DFT results

| compound | space group | case | method | result | lab value |
|---|---|---|---|---|---|
| GaInSb2 | Pmn21 | - | r²SCAN | min. optical phonon freq. at Γ (imag. as negative) 31.22 1/cm; κ_l,avg (300 K) 12.00 W/mK; Tr(κ_L)/3 at room temperature with zero isotopic mass variance 12.11 W/mK | Ga0.5In0.5Sb (alloy, F-43m): thermal conductivity 0.053 W/(cm K) (polycrystal, 300 K) |
| GaIn3As3P | P4/mmm | -1.2% biaxial strain in the (001) plane | DFT-LDA | electronic DOS in a window of about ±0.2 eV centered on the Fermi energy 0.543 states/eV per atom | - |